First-principles data

Compound & Symmetry & Case & Functional & Electronic density of states near the Fermi level (within about 0.2 eV) [states/eV per atom] \\
\hline
orthorhombic W$_{2}$MoCo$_{3}$ & Pmm2, no. 25 & - & WC & 1.155 \\
AuSbSe & C2/m & on the lattice of AuSbTe & HSE06 & 0.118 \\